Simulation summary

| formula | space group | system | functional | remark | result |
|---|---|---|---|---|---|
| KTl2PuCl6 | P21/c | - | r2SCAN+U | - | calculated bandgap energy 2.05 eV |
| YPd2Ga | Pnma | - | r2SCAN meta-GGA | - | N(EF) 0.57 per eV per atom |
| NbVF6 | Fm-3m | - | r2SCAN+U | elastically unstable | C11 229 GPa; C12 8.5 GPa; C44 2.5 GPa |
| LiMg2RuH7 | P63/mmc | Al_Mg, in equilibrium with the competing phases the host would decompose into | r2SCAN with HSE06 band edges | - | E_f(q = +1, EF = E_VBM) -1.06 eV; E_f(q = 0, EF = E_VBM) 3.40 eV |
| ZnBeGe2N4 | I-4 | - | r2SCAN meta-GGA | - | formation energy relative to the convex hull 38 meV atom⁻¹; E_coh 4.54 eV/atom; D_calc 5.59 g/cm3 |
| Sr5Ag | P4/mmm | (100) biaxial strain, ε = +1% | PET-MAD-S 1.6 (machine-learned potential) | - | E_strain 1.197 meV atom⁻¹; mean in-plane stress σ∥ (positive = tensile) 0.391 GPa |
| BaMnSnSe4 | Fdd2 | - | r2SCAN+rVV10 | - | C44 12.3 GPa; C55 18.9 GPa; C66 12.5 GPa |
| InTaN | P3m1 | - | r2SCAN meta-GGA | - | magnetic moment 0.00 μB per atom |